## Sc₈Ru₂Sn (#44)
DFT-r2SCAN results
Sc 3d partial density of states at the Fermi level per eV per Sc atom: 0.55
Ru 4d partial density of states at the Fermi level per eV per Ru atom: 0.16
Sn 5s partial density of states at the Fermi level per eV per Sn atom: 0.015
Sn 5p partial density of states at the Fermi level per eV per Sn atom: 0.11

## Ca3AuIn3Si2 (P-62m)
DFT-r2SCAN results
Ca 3d partial density of states at the Fermi level per eV per Ca atom: 0.085
Au 5d partial density of states at the Fermi level per eV per Au atom: 0.069
In 5s partial density of states at the Fermi level per eV per In atom: 0.087
In 5p partial density of states at the Fermi level per eV per In atom: 0.12
Si 3p partial density of states at the Fermi level per eV per Si atom: 0.13

## Sc2MgIn3 (Cmmm)
DFT-r2SCAN results
Sc 3d partial density of states at the Fermi level per eV per Sc atom: 1.12
In 5s partial density of states at the Fermi level per eV per In atom: 0.026
In 5p partial density of states at the Fermi level per eV per In atom: 0.37

## Na₄LiPa₃Se₈ (#166)
r2SCAN+rVV10 results
Pa 6d partial density of states at the Fermi level per eV per Pa atom: 0.60
Pa 5f partial density of states at the Fermi level per eV per Pa atom: 1.41
Se 4p partial density of states at the Fermi level per eV per Se atom: 0.050